Simulation summary

α-quartz SiO2 in P3221, C on O's site next to interstitial F by HSE06 hybrid DFT (remark: C_O–F_i can rearrange into a lower defect; F_i can rearrange into a lower defect) -> complex binding energy (> 0 is attractive) for EF at midgap 2.62 eV, complex binding energy (> 0 is attractive) for neutral pair from neutral constituents 4.46 eV